{"formula": "Ti5Si3C", "sg": "P63/mcm", "xc": "phonons alone in r2SCAN, at 300 K", "mean free path of electrons at 300 K in r2SCAN, with any correction for spin-orbit coupling [nm]": 2.9, "phonon-limited resistivity at 300 K in r2SCAN, with any correction for spin-orbit coupling [μΩ cm]": 60.80}
{"formula": "In₆Mg₅", "sg": "C2/m", "xc": "phonons alone in r2SCAN, at 300 K", "mean free path of electrons at 300 K in r2SCAN, with any correction for spin-orbit coupling [nm]": 12.8, "phonon-limited resistivity at 300 K in r2SCAN, with any correction for spin-orbit coupling [μΩ cm]": 8.46}